First-principles data

[r2SCAN+rVV10] Ba2HgSbP in P21/m: Bader volume averaged over Ba sites = 30.2 Å3, Bader volume averaged over Hg sites = 31.3 Å3, Bader volume averaged over Sb sites = 49.1 Å3, Bader volume averaged over P sites = 35.2 Å3
[r2SCAN+U] Cr2CuO14P4 in P21/c, no. 14: second-order elastic constant C46 = 13.3 GPa
[r2SCAN+rVV10] Nb4O5(100)/CaS(100) stack (remark: this method failed a lab check: work of separation): ideal work of separation (W_sep) = 1.13 J m-2
[r²SCAN] Ba3SrNb2O9 in P-3m1: Δa/a (%) per 1% ΔV/V = 0.18, percent change in lattice parameter c per 1% change in volume = 0.63
[BEEF-vdW] rock-salt SZn, (001)-plane biaxial strain: -2.4%: average DOS within approximately ±0.2 eV of the Fermi level = 0.166 states/eV per atom, average electron speed at the Fermi level = 3.374 10⁵ m/s, strain energy = 9.167 meV atom⁻¹, average in-plane stress (tensile positive) = -3.556 GPa
[PET-OMat-S (machine-learned potential)] Mo10Ta4TiW in Cmmm, no. 65: formation enthalpy = -0.14 eV per atom
[r2SCAN shifted to the HSE06 gap] Mg2NbNi3Sb3 in Cc, no. 9: long-wavelength limit of the optical refractive index n∞ = 4.51, high-frequency dielectric constant = 20.4, n(589 nm) = 4.40, long-wavelength refractive-index anisotropy = 0.028, birefringence at 589 nm = 0.552, energy at which direct absorption first reaches 1 per micrometre = 1.11 eV
[r2SCAN+rVV10] a-La15.3Al14.6Ge8.4O61.7 (remark: a learned potential made the glass; this method failed its lab check; its conductivities tend to be low): κAF(300 K) = 0.697 W m-1 K-1, thermal diffusivity (300 K) = 0.324 mm²/s
[HSE] CaMnO12P3Ti in Cc, no. 9: calculated band-gap energy = 2.67 eV
[r²SCAN] Ca6Mg7 in R-3m, no. 166: width of the hyperbolic region = 0.00 eV, interband ε2 averaged over 800–2500 nm = 28
[HSE] body-centered tetragonal In, uniaxial strain ∥ [110]: +1.6%, transverse dimensions constant: average DOS within approximately ±0.2 eV of the Fermi level = 0.374 states/eV per atom, average electron speed at the Fermi level = 17.86 10⁵ m/s
[r²SCAN] B2Rh6Sn5 in P-62m, no. 189: Bader volume averaged over Rh sites = 17.1 Å3, Bader volume averaged over Sn sites = 18.8 Å3, Bader volume averaged over B sites = 6.9 Å3
[r2SCAN+rVV10 with HSE06 band edges] CdSb2Si in I-42d, no. 122, Pm atom occupying a Cd lattice site (PmCd) (remark: further charges may be stable; 4f levels left out): (+/-) thermodynamic transition level above the valence band edge = 0.77 eV, (+/-) thermodynamic transition level below the conduction band edge = 0.17 eV
[r2SCAN+rVV10 shifted to the HSE06 gap] Nd[B(OH)4](SO4)·2H2O in P21/m, no. 11: long-wavelength limit of the optical refractive index n∞ = 1.58, high-frequency dielectric constant = 2.48, n(589 nm) = 1.59, long-wavelength refractive-index anisotropy = 0.036, birefringence at 589 nm = 0.038, Abbe number (νd) = 81
[r2SCAN+U] AcAl2CrO6 in C2/c, no. 15: energy above the ground-state hull = 44 meV atom⁻¹, ρ_calc = 5.84 g/cm3, heat of formation with spin-orbit effects included = -3.252 eV per atom
[r2SCAN with HSE06 band edges] Bi5NO10 in P21/c, no. 14, Mg atom occupying a Bi lattice site (MgBi), position 4e, fractional coordinates 0.3, 0.56, 0.41, with the crystal's decomposition phases as atomic reservoirs (remark: further charges may be stable): formation energy for EF in the middle of the band gap = 0.75 eV